Simulation summary

Compound	Symmetry	Method	Result
VCo3Si8	Cmmm	GGA-PBEsol	unit-cell volume 316.8 Å³; number of atoms in the cell 24
MgPd3Ag	#15	r²SCAN	unit cell volume 312.8 Å³; number of formula units Z 4